DFT results

Au7Ge2K4 in R-3m, No. 166 / r2SCAN meta-GGA / volume of the unit cell (hexagonal axes): 1028 Å³ / number of formula units Z: 3
CsCl-type MgTb / r2SCAN meta-GGA / volume of the unit cell (2 atoms): 54.96 Å³
C3CrTaW2 in R3m, No. 160 / r2SCAN meta-GGA / volume of the unit cell (hexagonal axes): 230.0 Å³ / number of formula units Z: 3
Au2InMn in Pmmm, No. 47 / r2SCAN meta-GGA / volume of the unit cell (Z = 1): 72.64 Å³ / volume per atom: 18.16 Å³